Simulation summary

[GGA-PBEsol] Zr₅ScFe₄Cu₂ in I4/mmm: energy of mixing ΔE_mix (reference states: Sc₃Fe₂Cu and Zr₃Fe₂Cu, both in space group P4/mmm) = -5.798 meV atom⁻¹